Formula; Symmetry; System; Method; Remark; Result
monoclinic iron platinum antimonide FePtSb4; P2/m; -; r2SCAN; -; "elastic constant C44 48.9 GPa; elastic constant C55 90.9 GPa; elastic constant C66 77.9 GPa; elastic constant C15 -3.0 GPa; elastic constant C25 -10.1 GPa; elastic constant C35 4.2 GPa"
Sr3Mn2TiO9; P-3m1; -; HSE06; -; "ion-clamped dielectric constant 6.13; index of refraction (n) 2.48; birefringence Δn 0.001; below-bandgap Fresnel reflectance 0.180; electronic polarizability volume 25.5 Å³ per formula unit"
PbHfO3/Ca0.5Pb0.5SnO3 on Ca0.5Pb0.5SnO3(001); -; -; a dielectric-dependent hybrid + SOC; this method failed a lab check: barrier for electrons; conduction band lineup (Ca0.5Pb0.5SnO3 measured from PbHfO3) 0.234 eV
monoclinic calcium palladium germanide Ca2Pd3Ge2; C2/m; -; r2SCAN; -; "size of the Ge NMR quadrupolar coupling CQ 20.2 MHz; maximum germanium nuclear quadrupole resonance (NQR) frequency 3.36 MHz"
triclinic C5H5BF3NO; P-1; -; r²SCAN+rVV10; -; "elastic constant C44 2.9 GPa; elastic constant C55 5.6 GPa; elastic constant C66 13.8 GPa; elastic constant C14 0.1 GPa; elastic constant C15 -1.2 GPa; elastic constant C16 -3.2 GPa"
hexagonal Ca-Zn-Pb compound Ca5ZnPb3(11-20); P63/mcm; t_film = 9.4 Å; PBEsol; -; electronic density of states near the Fermi level (within about 0.2 eV) 0.753 states/eV per atom
tetragonal Na2KBN2; I4/mmm; p-type conduction; HSE06 + SOC; -; "absolute Seebeck coefficient S(T = 300 K) at doping level N = 1e+18 cm⁻³ 752 μV K⁻¹; absolute Seebeck coefficient S(T = 300 K) at doping level N = 1e+19 cm⁻³ 554 μV K⁻¹; absolute Seebeck coefficient S(T = 300 K) at doping level N = 1e+20 cm⁻³ 356 μV K⁻¹; absolute Seebeck coefficient S(T = 300 K) at doping level N = 1e+21 cm⁻³ 166 μV K⁻¹"
rhombohedral indium gallium aluminum nitride In2Ga2Al3N7; R3m; -; r2SCAN; -; formation energy from the elements -0.8 eV per atom
monoclinic chromium(II) bromide; C2/m; -; r²SCAN+U+rVV10; -; effective mass of electrons 6.90 m0
ZrCuSiAs-type ZnLaAsO; P4/nmm; absolute temperature 300 K; r2SCAN; -; "median free path of the heat carriers 22 nm; median group velocity of heat-carrying phonons 2.4 km/s; κ-weighted median phonon relaxation time 11 ps"
tetragonal bismuth thorium nitride BiTh2N2; I4/mmm; -; r2SCAN; -; "elastic constant C11 154 GPa; elastic constant C12 66.1 GPa; elastic constant C13 38.9 GPa; elastic constant C33 97.3 GPa; elastic constant C44 21.5 GPa; elastic constant C66 80.2 GPa"
NbVCTe2; P3m1; -; r²SCAN+rVV10; -; bulk modulus 62 GPa
a-In0.3Zn0.29Sn0.27Ge0.14Ox; -; -; r²SCAN+rVV10; "a learned potential made the glass; this method failed its lab check; its conductivities tend to be low"; vibrational thermal conductivity at 600 K in the Allen–Feldman model 0.839 W/mK
LaYRuPd; F-43m; -; r2SCAN; -; "bare intraband plasma frequency ħω_p 3.57 eV; energy of the lowest-lying plasmon 10.28 eV; LSPR quality factor −ε′/ε″ (λ = 633 nm) 0.20; total solar absorptance of an opaque surface 41 %; T_lum (film thickness 10 nm) 28 %; absorptive part ε2 of the interband dielectric function averaged from 800 to 2500 nm 43"
NaNO3(10-11) [R-3c] on top of ZrO2(210) [Pca21]; -; -; r²SCAN+rVV10 with HSE06 band edges; -; "valence band lineup (NaNO3 measured from ZrO2) -0.555 eV; conduction band lineup (NaNO3 measured from ZrO2) -0.925 eV"
rhombohedral beryllium cadmium zinc oxide BeCdZn2O4; R3m; -; PBEsol; -; formation energy from the elements -1.5 eV per atom
cubic rubidium hexachloroplumbate; Fm-3m; p-type conduction; r²SCAN + SOC; -; "absolute Seebeck coefficient S(T = 300 K) at doping level N = 1e+18 cm⁻³ 722 μV K⁻¹; absolute Seebeck coefficient S(T = 300 K) at doping level N = 1e+19 cm⁻³ 524 μV K⁻¹; absolute Seebeck coefficient S(T = 300 K) at doping level N = 1e+20 cm⁻³ 327 μV K⁻¹; absolute Seebeck coefficient S(T = 300 K) at doping level N = 1e+21 cm⁻³ 141 μV K⁻¹"
trigonal Sr-Mg-Bi compound SrMg2Bi2; P-3m1; p-type conduction; r²SCAN + SOC; The undoped crystal's own electrons and holes change the coefficient by 10 μV/K or more up to 10¹⁸ per cm³ at 600 K and up to 10¹⁹ at 900 K, and the second set's often at heavier doping and lower temperature too. Those values hang on the gap, and on giving electrons and holes the same relaxation time. r2SCAN usually makes a gap too narrow. HSE06 gives these bands a gap of 0.50 eV; "absolute Seebeck coefficient S(T = 300 K) at doping level N = 1e+18 cm⁻³ 391 μV K⁻¹; absolute Seebeck coefficient S(T = 300 K) at doping level N = 1e+19 cm⁻³ 202 μV K⁻¹; absolute Seebeck coefficient S(T = 300 K) at doping level N = 1e+20 cm⁻³ 65 μV K⁻¹"
monoclinic scandium titanium niobium nitride ScTi2NbN4; P2/m; -; r2SCAN; -; elastic constant C46 34.9 GPa
CaPd5Ge2; Immm; -; r2SCAN; -; "electric field gradient Vzz at Ca 1.17 ×10²¹ V/m²; electric field gradient asymmetry η at the calcium nucleus 0.81; size of the Ca NMR quadrupolar coupling CQ 1.15 MHz; maximum calcium nuclear quadrupole resonance (NQR) frequency 0.229 MHz; electric field gradient Vzz at Ge 8.77 ×10²¹ V/m²; electric field gradient asymmetry η at the germanium nucleus 0.11"
KAlF4(001) [P4/mbm] on top of Ca2Ge(001) [Pnma]; -; -; r²SCAN+rVV10 with HSE06 band edges; -; "valence band lineup (KAlF4 measured from Ca2Ge) -7.92 eV; conduction band lineup (KAlF4 measured from Ca2Ge) 1.08 eV"
tetragonal Cr-Co compound CrCo8; I4/mmm; -; GAM; -; cell volume per atom 12 Å³ per atom
Ti5O2; C2/c; (301) surface, ending in Ti5O2 over Ti5O2; r2SCAN; -; vacuum work function 3.3 eV
rhombohedral yttrium gallium nitride YGaN2; R3m; -; HSE06; -; effective mass of electrons 0.21 m0
Ba6In2NF; Fm-3m; -; r²SCAN+rVV10; -; "plasma frequency ωp 2.27 eV; √⟨v_F²⟩ 3.40 ×10⁵ m/s; ρ0 × λ 34.5 ×10⁻¹⁶ Ω m²; charge-current spin polarization Pj -62 %"
AgCuAs2O6; C2/c; -; r2SCAN; -; "phonon cut-off frequency ν_max 926 cm⁻¹; highest zone-center longitudinal optical phonon frequency 913 cm⁻¹; centroid of the phonon DOS 338 cm⁻¹; Debye temperature θD from the average phonon frequency 648 K; largest phonon DOS gap 141 cm⁻¹; vibrational energy at 0 K 62.8 meV atom⁻¹"
rhombohedral potassium cerium magnesium selenide K3Ce3MgSe8; R-3m; -; r²SCAN+rVV10; -; formation energy from the elements -1.8 eV per atom
Co3Rh4ZnAl4; P4/mmm; double counting: fixed, bands: r2scan, kelvin: 600; r²SCAN+DMFT at 600 K with a fixed double counting, paramagnetic; -; "DMFT spectral gap in the paramagnetic state 0.0 eV; maximum single-axis long-lived local moment of the paramagnetic phase from DMFT 1.27 μB; largest instantaneous local magnetic moment along one axis from DMFT 1.74 μB"
orthorhombic Sr-La-Ga compound Sr2LaGa4; Immm; -; r2SCAN; metallic, and in good metals electrons carry most of the heat; "B/G 1.43; longitudinal wave speed cL 4.01 km/s; shear-wave speed cs 2.41 km/s; mean sound velocity vm 2.67 km/s; Debye temp. 262 K; minimum lattice thermal conductivity κ_min 0.53 W/mK"
CsK2BiO4; I-42m; at 5 GPa; LDA; -; cell volume per atom 19 Å³ per atom
tetragonal Ti-Pt compound TiPt8; I4/mmm; -; r2SCAN; -; "Ti 3d projected DOS at the Fermi level (states/eV per Ti atom) 0.25; Pt 5d projected DOS at the Fermi level (states/eV per Pt atom) 0.99"
monoclinic AuBS2; P21; same cell size and shape as AgBS2; evGW0@PBEsol; -; theoretical band-gap energy 1.5 eV